| crystal | symmetry | theory | result |
|---|---|---|---|
| Mn5Na6Te8 | C2, no. 5 | r2SCAN meta-GGA | volume of the unit cell (Z = 2) 1156 Å³ |
| half-Heusler CoHfSb | - | DFT (PBE) | volume of the unit cell (Z = 4) 223.8 Å³ |
| Cd2Al | Cmmm | r2SCAN+rVV10 | volume of the unit cell (Z = 4) 238.7 Å³; volume per atom 19.89 Å³ |
| Nb15TcC16 | Im-3m | r2SCAN meta-GGA | volume of the unit cell (64 atoms) 714.9 Å³ |
| CoNb2Os3 | R-3m, no. 166 | DFT (PBEsol) | volume of the unit cell (hexagonal axes) 266.5 Å³; number of atoms in the cell 18 |
| russellite Bi2O6W | - | DFT (PBE) | volume of the unit cell 526.7 Å³; number of formula units Z 4; volume per atom 14.63 Å³ |
| B2NaO6Sb | R-3, no. 148 | r2SCAN meta-GGA | volume of the unit cell (hexagonal axes, 30 atoms) 320.7 Å³ |
| GeMg2O4 | I-42m, no. 121 | B1WC | volume of the unit cell 184.7 Å³; number of formula units Z 2 |